Simulation summary

Task: estimate the HSEsol result for Pt2Si3 (P63/mmc).
Answer: conventional cell volume 155.1 Å³, number of formula units Z 2 and volume per atom 15.51 Å³

Q: What does SevenNet-0 (machine-learned potential) give for Mg2HfSiO6 (R3)?
A: The conventional cell volume (hexagonal axes) is 309.2 Å³ and the number of atoms in the cell is 30.

Task: estimate the PET-OMat-S (machine-learned potential) result for Ga2NP (R3m).
Answer: conventional cell volume (hexagonal axes, Z = 6) 386.0 Å³

Task: estimate the r2SCAN+rVV10 result for GeSTh (I4/mmm).
Answer: conventional cell volume (12 atoms) 267.2 Å³ and volume per atom 22.27 Å³

Task: estimate the r2SCAN+rVV10 result for Ca2PRb2Sb (P4mm).
Answer: conventional cell volume 217.5 Å³, number of formula units Z 1 and volume per atom 36.25 Å³

Q: What does r2SCAN+rVV10 give for HfSe4Zr (C2/m)?
A: The conventional cell volume (12 atoms) is 305.0 Å³ and the volume per atom is 25.42 Å³.

Q: What does r2SCAN give for orthorhombic CaVO3 (Pnma)?
A: The conventional cell volume (20 atoms) is 213.2 Å³.

Q: What does r2SCAN give for Ga(OH)F2 (Pnma)?
A: The conventional cell volume (Z = 4) is 194.2 Å³.

Q: What does PBE+U give for Mn2Ni3O18V4 (P-1)?
A: The conventional cell volume is 306.2 Å³ and the number of atoms in the cell is 27.

Task: estimate the HSE06+D3 result for S (C2/c).
Answer: conventional cell volume (40 atoms) 1120 Å³ and volume per atom 28.01 Å³

Q: What does r2SCAN give for BCTh (P4122)?
A: The conventional cell volume (Z = 8) is 364.6 Å³.

Q: What does PET-MAD-S 1.6 (machine-learned potential) give for C6MoTaW4 (P3m1)?
A: The conventional cell volume is 155.6 Å³ and the number of atoms in the cell is 12.